Simulation summary

Task: estimate the HSE result for B₂Te₂O₉ (Pnnn).
Answer: atomic volume 14.2 Å³/atom

Task: estimate the PBEsol+D3 result for COSe (R3m) (remark: doubtful: it relaxed to a cell whose proportions differ from the given one's by over 8%).
Answer: atomic volume 19.7 Å³/atom

Task: estimate the r²SCAN result for CaLaSi₄ (I4̄m2).
Answer: atomic volume 21.4 Å³/atom

Task: estimate the MACE-MPA-0 (machine-learned potential) result for BiGaO₃ (Cm).
Answer: atomic volume 13.8 Å³/atom